Simulation summary

[PBEsol] B3 aluminum monophosphide, at p = 8 GPa: volume = 18.9 A^3/atom
[r2SCAN+rVV10] hexagonal cesium molybdenum antimonide Cs2Mo3Sb3 [P-6m2]: volume = 32.1 A^3/atom
[r2SCAN] cubic Ni-Os-Al compound NiOsAl2 [Fm-3m]: density = 9.91 g/cc, cohesive energy E_c = 5.56 eV/atom, Fermi-level density of states = 0.46 per eV per atom
[r2SCAN] orthorhombic cesium yttrium zinc selenide CsYZnSe3 [Cmcm]: density = 4.75 g/cc, energy above the lowest-energy combination of other phases = -32 meV atom⁻¹, cohesive energy E_c = 3.98 eV/atom [experiment: density = 4.864 g/cm³ (orthorhombic, 153 K, calculated from lattice parameters, X-ray)]
[PBEsol] cubic aluminium antimonide [F-43m]: cell parameter a = 6.168 Å, density = 4.209 g/cc, nearest-neighbor distance averaged over all atoms = 2.671 Å, Sb–neighbour distance averaged over the 4 closest atoms = 2.671 Å [experiment: a = 6.136 Å (sphalerite, 298 K), density = 4.26 g/cm³ (cubic, 298 K)]
[r2SCAN] Zn(OH)F [Pnma]: heat of formation = -1.79 eV/atom
[r2SCAN] ScGeSi [Cmcm]: density = 4.56 g/cc, energy above the lowest-energy combination of other phases = 51 meV atom⁻¹, cohesive energy E_c = 4.74 eV/atom, Fermi-level density of states = 0.34 per eV per atom
[r2SCAN] triclinic CoSCl8 [P1]: volume = 25.7 A^3/atom
[r2SCAN] monoclinic HB4O5F3 [P2_1]: heat of formation = -2.52 eV/atom
[GW (G0W0@PBE)] wurtzite aluminium arsenide [P6_3mc]: computed VBM–CBM gap = 2.41 eV [experiment: AlAs (cubic, F-43m): band gap = 2.16 eV (indirect)]
[r2SCAN] rhombohedral nickel titanium fluoride NiTiF6 [R-3]: magnetic moment = 0.00 Bohr magnetons per atom
[WC] trigonal Ag-Cu-Ti compound AgCuTi [P3m1]: electronic DOS in a window of about ±0.2 eV centered on the Fermi energy = 0.832 states/eV per atom, mean magnitude of the group velocity on the Fermi surface = 3.363 10⁵ m/s
[PBE+D3(BJ)] monoclinic tantalum molybdenum rhenium sulfide Ta2MoReS8 [Cm], ultrathin sheet, 2L: energy of cleavage = 0.58 J/m2
[GW (G0W0@PBE)] zinc-blende gallium monoarsenide [F-43m], at p = 1 GPa: computed minimum direct energy gap = 1.107 eV [experiment: GaAs (zincblende, F-43m) at ambient pressure: band gap = 1.43 eV]
[r2SCAN] trigonal magnesium zirconium nitride Mg3ZrN [P3m1]: ω_log (r2SCAN) = 21.7 meV, electron–phonon coupling constant times mean square phonon energy in r2SCAN = 149 meV²
[r2SCAN] B32 LiZn: density = 4.24 g/cc, energy above the lowest-energy combination of other phases = -21 meV atom⁻¹, cohesive energy E_c = 1.73 eV/atom, Fermi-level density of states = 0.29 per eV per atom
[HSE06] orthorhombic RbPbSnTe2Cl [Pmn2_1]: computed minimum direct band gap = 1.22 eV, density = 5.46 g/cc, energy above the lowest-energy combination of other phases = 35 meV atom⁻¹
[r2SCAN+D3(BJ)] In2SeS [P63mc], sheet, 2 layers: energy of cleavage = 0.26 J/m2
[GLLB-SC] rhombohedral germanium carbide [R-3m], uniaxial strain ε = +2.4% along [0001]: computed minimum direct energy gap = 1.885 eV
[r2SCAN] Ca3Pt4Al4 [I-43m]: volume = 20.6 A^3/atom
[r2SCAN+U] pseudobrookite-type ferrous dititanate: heat of formation = -2.86 eV/atom
[r2SCAN] hexagonal La3WO6(BO3) [P6_3]: magnetic moment = 0.00 Bohr magnetons per atom
[r2SCAN+rVV10] AuBO3 [P63/mmc]: magnetic moment = 0.00 Bohr magnetons per atom
[HSE06] alpha-aluminium trifluoride [R-3c]: computed VBM–CBM gap = 10.73 eV [experiment: band gap = 11.0 eV (approximate value)]